Compound; Symmetry; Method; Remark; Result
V2Mn4O13; Fmmm; PBE+U; -; volume of the unit cell (Z = 4) 880.1 Å³
HgZnSe2; Cm; DFT (PBEsol); -; "volume of the conventional unit cell 406.9 Å³; number of formula units Z 4"
K2SF2Cl4; I4/mmm; DFT (PBEsol); -; "unit cell volume (18 atoms) 408.4 Å³; volume per atom 22.69 Å³"
Be2Tm2O5; P-1; r2SCAN meta-GGA; -; "volume of the conventional unit cell 214.9 Å³; number of atoms in the cell 18"
Y5TeSe4; R-3m; r2SCAN+rVV10; -; "cell volume V (hexagonal axes) 739.5 Å³; number of formula units Z 3; volume per atom 24.65 Å³"
ZnIn2; Fm-3m; PET-OMat-S (machine-learned potential); -; unit-cell volume (12 atoms) 296.7 Å³
Sb2AsS2; C2/m; HSE06+D3(BJ); -; "unit cell volume 449.9 Å³; number of formula units Z 4"
Cu7Mo3Ti3; R3m; PET-OMat-S (machine-learned potential); -; "volume of the conventional unit cell (hexagonal axes) 535.1 Å³; number of formula units Z 3; volume per atom 13.72 Å³"
HfH2Se2; C2/m; r2SCAN+D3(BJ)-ATM; -; unit cell volume (10 atoms) 215.7 Å³
B1 scandium arsenide; -; r2SCAN meta-GGA; -; "volume of the unit cell (Z = 4) 164.8 Å³; volume per atom 20.60 Å³"
WC-type molybdenum monocarbide; -; SevenNet-0 (machine-learned potential); -; "unit-cell volume (Z = 1) 21.04 Å³; volume per atom 10.52 Å³"
SnGaLi; F-43m; DFT (PBE); -; "unit-cell volume 270.8 Å³; number of atoms in the cell 12"
IrRu3Si4; Im-3m; r2SCAN meta-GGA; -; "conventional cell volume 201.6 Å³; number of formula units Z 2"
Nb4InS8; P6_3/mmc; r2SCAN meta-GGA; -; "cell volume V 516.6 Å³; number of atoms in the cell 26"
CuNaB3Se; I4/mmm; r2SCAN meta-GGA; -; unit cell volume (Z = 4) 319.9 Å³
CrW2Ta; Imm2; DFT (PBEsol); -; cell volume (Z = 2) 120.6 Å³
NbZrC2; R-3m; optB86b-vdW; -; "volume of the conventional unit cell (hexagonal axes, Z = 3) 144.8 Å³; volume per atom 12.07 Å³"
Ni3S2; R32; DFT (PBE); -; unit cell volume (hexagonal axes, Z = 3) 202.4 Å³
NiPd5; C2/m; r2SCAN meta-GGA; -; "unit cell volume 173.2 Å³; number of formula units Z 2"
YAl2; Fd-3m; PBE+D3; -; cell volume V (24 atoms) 471.1 Å³
BiErLi2Te4; R-3m; optB86b-vdW; -; "unit-cell volume (hexagonal axes) 680.6 Å³; number of formula units Z 3"
NiCoMn2; P2/m; DFT (PBE); not the ground state; "unit cell volume 45.66 Å³; number of atoms in the cell 4"
InGaAsBi; Pmm2; DFT (PBEsol); -; "unit-cell volume 119.3 Å³; number of formula units Z 1"
ScTiV2B6; Amm2; r2SCAN meta-GGA; -; "unit cell volume 182.0 Å³; number of atoms in the cell 20"